With r2SCAN, we obtain for β-Li3PO4 (Pmn21) a total spin moment per formula unit of 0.00 μB. Calculations on PbLuCuS3 (R3m) with r2SCAN+rVV10 yield a total spin moment per formula unit of 0.00 μB. With LDA, we obtain for orthorhombic Fe7NiB4 (Amm2) (remark: another spin order may be lower) a total spin moment per formula unit of 11.64 μB. With r2SCAN, we obtain for hexagonal LiNiBi (P-62m) a total spin moment per formula unit of 0.00 μB. Calculations on trigonal Ag3CuF6 (P-3m1) with r2SCAN yield a total spin moment per formula unit of 0.00 μB. With r2SCAN, we obtain for NaTi2O4 (Cmcm) a total spin moment per formula unit of 0.00 μB. Calculations on Ca3NdNi4 (Pm) with r2SCAN (remark: 4f moments left out) yield a total spin moment per formula unit of 0.00 μB. Calculations on triclinic ScTi3Sn7SbO16 (P1) with r2SCAN yield a total spin moment per formula unit of 0.00 μB. With r2SCAN, we obtain for hexagonal Cr4InGeC2 (P-6m2) a total spin moment per formula unit of 0.20 μB. Calculations on Mg2ZnP2 (P3m1) with r2SCAN+rVV10 yield a total spin moment per formula unit of 0.00 μB. Calculations on monoclinic CsPdBi (P21/m) with r2SCAN+rVV10 yield a total spin moment per formula unit of 0.00 μB. With r2SCAN+rVV10, we obtain for rhombohedral Cu2Cr3VS8 (R-3m) (remark: another spin order may be lower) a total spin moment per formula unit of 9.22 μB.